First-principles data

compound; symmetry; theory; remark; E_form [eV per atom]
HfRhSn; Pnma; vdW-DF2; doubtful: it includes the strain energy of another functional's geometry; -0.34
Au2SbO3; Pmmm; r2SCAN+rVV10; -; -0.60